| crystal | space group | theory | ΔE_ads of undissociated CO₂ at the r²SCAN level [eV] |
|---|---|---|---|
| SrHg₂In(110) | Fm3̄m | r2SCAN | -0.76 |